Computed values

HSE06 hybrid DFT run on cubic Y6AlSnC2 (space group Fm-3m, cubic) finished: unit cell volume (Z = 4) = 927.2 Å³, volume per atom = 23.18 Å³
BEEF-vdW run on orthorhombic PdNi2AgSn2 (space group Cmmm, orthorhombic) finished: unit cell volume = 226.4 Å³, number of atoms in the cell = 12
GGA-PBEsol run on rhombohedral Na2InAsI6 (space group R3, rhombohedral) finished: unit cell volume (hexagonal axes, Z = 3) = 1130 Å³
GGA-PBEsol run on FeCo3Ni3B3 (space group P63mc) finished: unit cell volume (Z = 2) = 177.2 Å³, volume per atom = 8.860 Å³
PET-OMat-S (machine-learned potential) run on tetragonal ReFe4 (space group I4/mmm, tetragonal) finished: unit cell volume (10 atoms) = 121.6 Å³
DFT-LDA run on C2H6Cd (space group P21/c) finished: unit cell volume = 327.6 Å³, number of atoms in the cell = 36
GGA-PBEsol run on orthorhombic PdPtS2 (space group Pmm2, orthorhombic) finished: unit cell volume = 146.8 Å³, number of atoms in the cell = 8
r2SCAN+U run on orthorhombic Bi2Mg6O9 (space group Aem2, orthorhombic) finished: unit cell volume (Z = 4) = 792.2 Å³
r2SCAN meta-GGA run on Cd6InSb4I3 (space group R3) finished: unit cell volume (hexagonal axes, Z = 3) = 1572 Å³, volume per atom = 37.43 Å³
GGA-PBE run on AlGaP2 (space group P-4m2) finished: unit cell volume = 83.44 Å³, number of formula units Z = 1
r2SCAN meta-GGA run on KAgCdS2 (space group P2/c) finished: unit cell volume = 264.9 Å³, number of atoms in the cell = 10, volume per atom = 26.49 Å³
PBE+U run on monoclinic RbNa7Mn2O6 (space group C2/m, monoclinic) finished: unit cell volume = 551.4 Å³, number of formula units Z = 2
r2SCAN+rVV10 run on As2SO6 (space group P21212) finished: unit cell volume (18 atoms) = 251.1 Å³
r2SCAN meta-GGA run on monoclinic Cs2SrZn2Se4 (space group C2/m, monoclinic) finished: unit cell volume (Z = 2) = 566.6 Å³, volume per atom = 31.48 Å³
MS2 run on CdZnS2 (space group P-4m2) finished: unit cell volume = 89.28 Å³, number of atoms in the cell = 4
HSE06 hybrid DFT run on orthorhombic SrGd2O4 (space group Pnma, orthorhombic) finished: unit cell volume (Z = 4) = 425.3 Å³
r2SCAN meta-GGA run on triclinic ErWO4Br (space group P-1, triclinic) finished: unit cell volume (28 atoms) = 490.8 Å³
GGA-PBEsol run on rhombohedral LiBi2NbO6 (space group R3, rhombohedral) finished: unit cell volume (hexagonal axes, Z = 3) = 394.2 Å³
DFT-LDA run on monoclinic ZnIn2SeS3 (space group Cm, monoclinic) finished: unit cell volume = 329.0 Å³, number of formula units Z = 2
r2SCAN meta-GGA run on orthorhombic BeHg3Se2Te2 (space group Cmm2, orthorhombic) finished: unit cell volume (16 atoms) = 462.4 Å³, volume per atom = 28.90 Å³
r2SCAN meta-GGA run on tetragonal TiW6Al (space group P4/mmm, tetragonal) finished: unit cell volume (Z = 1) = 126.1 Å³, volume per atom = 15.77 Å³
GGA-PBEsol run on Na4Ag4SeSTe2 (space group I4mm) finished: unit cell volume (24 atoms) = 540.4 Å³, volume per atom = 22.51 Å³
HSE06 hybrid DFT run on cubic Pt4Si5Ge3 (space group P-43m, cubic) finished: unit cell volume = 199.8 Å³, number of formula units Z = 1
vdW-DF-cx run on monoclinic Hg2SO4 (space group P2/c, monoclinic) finished: unit cell volume = 237.2 Å³, number of atoms in the cell = 14, volume per atom = 16.94 Å³